First-principles data

r²SCAN+rVV10 gives rhombohedral Tl2AgScCl6 (No. 148) a unit cell volume (hexagonal axes) of 784.5 Å³ and a number of formula units Z of 3.

DFT (r2SCAN) predicts that orthorhombic Hf3TiC4 (No. 47) has a unit cell volume of 95.41 Å³ and a number of atoms in the cell of 8.

PET-OMat-S+D3(BJ) (machine-learned potential) predicts that Zn2PBr (R3m) has a volume of the unit cell (hexagonal axes) of 279.9 Å³ and a number of atoms in the cell of 12.

PET-OMat-S (machine-learned potential) predicts that hexagonal LaIrZn (No. 187) has a unit cell volume of 66.90 Å³, a number of formula units Z of 1 and a volume per atom of 22.30 Å³.

SevenNet-l3i5 (machine-learned potential) gives rhombohedral Pb2ScNbO6 (No. 148) a unit-cell volume (hexagonal axes) of 413.4 Å³ and a number of formula units Z of 3.

r²SCAN+D3(BJ) gives monoclinic Bi3SbS2Te3Se (No. 8) a unit-cell volume (20 atoms) of 609.3 Å³.

DFT-PBE predicts that half-Heusler NiMnSb (No. 216) has a volume of the unit cell (12 atoms) of 210.8 Å³.

rigid-ion Morse (force field) gives tetragonal CaGeO3 (No. 140) a volume of the unit cell of 209.7 Å³ and a number of formula units Z of 4.

DFT-PBE predicts that double perovskite Cs2InBiBr6 (Fm-3m) has a conventional cell volume of 1651 Å³, a number of formula units Z of 4 and a volume per atom of 41.26 Å³.

MACE-MPA-0 (machine-learned potential) gives rhombohedral PdNi2Sn4 (No. 166) a conventional cell volume (hexagonal axes, 21 atoms) of 416.6 Å³.

DFT (r2SCAN) predicts that TaCoSi (Pnma) has a volume of the conventional unit cell (Z = 4) of 156.4 Å³.

r²SCAN+D3(BJ)-ATM gives tetragonal HfGa2Al3 (No. 115) a unit cell volume of 105.3 Å³ and a number of atoms in the cell of 6.

SG4 predicts that InAl (Pmmn) has a cell volume of 88.15 Å³ and a number of formula units Z of 2.

DFT-PBEsol predicts that monoclinic Rb2CdThSe4 (No. 10) has a volume of the conventional unit cell (8 atoms) of 243.9 Å³.

HISS predicts that rhombohedral MgCd3S2Se2 (No. 160) has a cell volume V (hexagonal axes) of 498.8 Å³ and a number of formula units Z of 3.

r²SCAN+rVV10 predicts that trigonal ZnICl (No. 144) has a conventional cell volume of 279.5 Å³ and a number of formula units Z of 3.

DFT (r2SCAN) predicts that cubic HfZrMoIr (No. 216) has a unit cell volume of 282.7 Å³, a number of formula units Z of 4 and a volume per atom of 17.67 Å³.

rVV10 predicts that orthorhombic PtCoNi2B2 (No. 42) has a volume of the unit cell of 237.4 Å³ and a number of formula units Z of 4.

PET-MAD-S 1.6 (machine-learned potential) gives rhombohedral CaZnSeTe (No. 160) a conventional cell volume (hexagonal axes, 12 atoms) of 381.2 Å³.

r²SCAN+rVV10 predicts that monoclinic Ga2GeBi2 (No. 12) has a cell volume V of 512.2 Å³, a number of formula units Z of 4 and a volume per atom of 25.61 Å³.

OFR2 predicts that trigonal V2CoNi2Si4 (No. 156) has a unit cell volume of 119.3 Å³ and a number of formula units Z of 1.

PET-OMat-S (machine-learned potential) predicts that orthorhombic La4Ir3Cu (No. 25) has a unit cell volume (8 atoms) of 195.6 Å³.

MACE-MPA-0 (machine-learned potential) gives TiCoAl2 (R3m) a volume of the unit cell (hexagonal axes) of 173.4 Å³, a number of atoms in the cell of 12 and a volume per atom of 14.45 Å³.

r²SCAN+rVV10 gives BaAgSe2 (P4/nmm) a cell volume V of 209.6 Å³ and a number of formula units Z of 2.

DFT (r2SCAN) predicts that orthorhombic SrPb2Te2Se (No. 71) has a cell volume V (Z = 2) of 407.2 Å³ and a volume per atom of 33.94 Å³.

r²SCAN+rVV10 predicts that breyite (CaSiO3) has a volume of the unit cell (30 atoms) of 370.2 Å³ and a volume per atom of 12.34 Å³.

DFT (r2SCAN) predicts that orthorhombic LiIrSiO4 (No. 74) has a cell volume V of 279.2 Å³ and a number of formula units Z of 4.

DFT (r2SCAN) predicts that SrLaAlTcO6 (Pmma) has a cell volume of 936.8 Å³ and a number of formula units Z of 8.

DFT-PBEsol gives L12 PtNi3 (Pm-3m) a unit cell volume of 46.65 Å³ and a number of atoms in the cell of 4.

DFT-PBEsol predicts that tetragonal MnCu2Zn (No. 123) has a unit cell volume (Z = 1) of 48.54 Å³.

MACE-MPA-0 (machine-learned potential) predicts that tetragonal SiGe7 (No. 121) has a volume of the unit cell of 366.4 Å³ and a number of formula units Z of 2.

PET-MAD-S 1.6 (machine-learned potential) gives monoclinic Sc2AlGaN4 (No. 8) a cell volume of 162.2 Å³ and a number of formula units Z of 2.